Simulation summary

With TM, we obtain for hexagonal Co7Pd (space group P-6m2) (biaxially strained by +0.5% in the (10-10) plane) an electronic DOS in a window of about ±0.2 eV centered on the Fermi energy of 0.843 states/eV per atom, an electron spin polarization in an energy window around E_F of -65.10 % and a maximum local spin moment of 1.728 Bohr magnetons.